{"compound": "Al₃Ni₂Mn", "space_group": "No. 164", "method": "DFT (r2SCAN)", "net magnetic moment [μB per formula unit]": 0.00}
{"compound": "In₄Fe₃MnO₁₂", "space_group": "No. 187", "method": "r²SCAN+U", "total magnetic moment [μB per formula unit]": 0.00}
{"compound": "InCo₂Hf", "space_group": "No. 225", "method": "DFT-PBEsol", "remark": "other calculations of this phase find no net moment", "net moment per formula unit [μB]": 1.03}
{"compound": "Al₄BaO₇", "space_group": "No. 163", "method": "r²SCAN+rVV10", "magnetic moment [μB per formula unit]": 0.00}